amorphous Ta2O5–HfO2–SiO2 (39.9 mol% Ta2O5, 50.3 mol% HfO2, 9.8 mol% SiO2) was studied in r2SCAN+rVV10 (remark: a learned potential made the glass), where its mean Born charge (Hf) equals 5.15 e, its mean Born charge (O) equals -2.43 e, its mean Born charge (Si) equals 3.74 e and its mean Born charge (Ta) equals 5.98 e.

Within r2SCAN+rVV10, amorphous Ga2O3–GeO2–ZnO (27.4 mol% Ga2O3, 38.2 mol% GeO2, 34.4 mol% ZnO) (remark: a learned potential made the glass) is found to have a mean Born charge (Ga) of 2.96 e, a mean Born charge (Ge) of 3.43 e, a mean Born charge (O) of -1.90 e and a mean Born charge (Zn) of 2.18 e.

Within r2SCAN+rVV10, amorphous In12As38Te50 (at.%) (remark: a learned potential made the glass) is found to have a mean Born charge (As) of 0.70 e, a mean Born charge (In) of 3.03 e and a mean Born charge (Te) of -1.23 e.

amorphous 57.7PbO·19.4Bi2O3·22.9SiO2 was studied in r2SCAN+rVV10 (remark: a learned potential made the glass; the cells have voids), where its mean Born charge (Bi) equals 3.58 e, its mean Born charge (O) equals -2.32 e, its mean Born charge (Pb) equals 2.76 e and its mean Born charge (Si) equals 3.38 e.

amorphous Al2O3-La2O3 (molar ratio 78:22) was studied in r2SCAN+rVV10 (remark: a learned potential made the glass), where its mean Born charge (Al) equals 2.71 e, its mean Born charge (La) equals 3.94 e and its mean Born charge (O) equals -1.99 e.

amorphous Si5P15Te50S30 (at.%) was studied in r2SCAN+rVV10 (remark: a learned potential made the glass; the alloy has partly unmixed), where its mean Born charge (P) equals 1.57 e, its mean Born charge (S) equals -1.60 e, its mean Born charge (Si) equals 2.77 e and its mean Born charge (Te) equals 0.26 e.

Within r2SCAN+rVV10, amorphous Al2O3–BaO–SiO2–SrO (37 mol% Al2O3, 34.2 mol% BaO, 21.9 mol% SiO2, 6.8 mol% SrO) (remark: a learned potential made the glass) is found to have a mean Born charge (Al) of 2.57 e, a mean Born charge (Ba) of 2.61 e, a mean Born charge (O) of -1.84 e, a mean Born charge (Si) of 3.05 e and a mean Born charge (Sr) of 2.43 e.

amorphous Al2O3–SiO2–HfO2–ZrO2 (24.2 mol% Al2O3, 38.5 mol% SiO2, 26.1 mol% HfO2, 11.2 mol% ZrO2) was studied in r2SCAN+rVV10 (remark: a learned potential made the glass), where its mean Born charge (Al) equals 2.87 e, its mean Born charge (Hf) equals 4.60 e, its mean Born charge (O) equals -1.97 e, its mean Born charge (Si) equals 3.37 e and its mean Born charge (Zr) equals 4.60 e.

Within r2SCAN+rVV10, amorphous Al54Hf32Ta14 oxide (remark: a learned potential made the glass) is found to have a mean Born charge (Al) of 2.95 e, a mean Born charge (Hf) of 4.78 e, a mean Born charge (O) of -2.15 e and a mean Born charge (Ta) of 5.42 e.

Within r2SCAN+rVV10, amorphous C15H50N18Si17 (1.943 g/cc) (remark: a learned potential made the glass) is found to have a mean Born charge (C) of -0.56 e, a mean Born charge (H) of 0.03 e, a mean Born charge (N) of -2.20 e and a mean Born charge (Si) of 2.78 e.

amorphous Ge36As20Te19Se25 (at.%) was studied in r2SCAN+rVV10 (remark: a learned potential made the glass), where its mean Born charge (As) equals -0.12 e, its mean Born charge (Ge) equals 1.97 e, its mean Born charge (Se) equals -1.83 e and its mean Born charge (Te) equals -1.20 e.

Within r2SCAN+rVV10, amorphous HfO2–Sc2O3 (71.8 mol% HfO2, 28.2 mol% Sc2O3) (remark: a learned potential made the glass) is found to have a mean Born charge (Hf) of 4.92 e, a mean Born charge (O) of -2.49 e and a mean Born charge (Sc) of 3.81 e.